compound; symmetry; functional; remark; magnetic moment per formula unit [μB]
Ti3C2 MXene; P63/mmc; r2SCAN meta-GGA; -; 0.00
FeCoPdNi; No. 160; GGA-PBE; another spin order may be lower; 5.41
Ta₂Fe₃Mn; No. 166; r2SCAN+rVV10; -; 7.42
Ba₂PdO₄; No. 139; r2SCAN meta-GGA; -; 0.16
YBi₂SbTe₆; No. 10; r2SCAN+rVV10; -; 0.00
Ti₃ON₂; No. 71; r2SCAN meta-GGA; -; 0.00
LiSb₃O₇; No. 7; r2SCAN+rVV10; -; 0.00
BaVS₃ (barium vanadium trisulfide); No. 15; r2SCAN meta-GGA; -; 0.00
FeIr₃; No. 221; vdW-DF-cx; not the ground state; 2.77
HfVS₂Te₂; No. 10; rev-vdW-DF2; another spin order may be lower; 1.21
Pb₂MgTeO₆; No. 148; HSE06 hybrid DFT; -; 0.00
CaCN₂ (calcium carbodiimide); No. 194; r2SCAN+rVV10; -; 0.00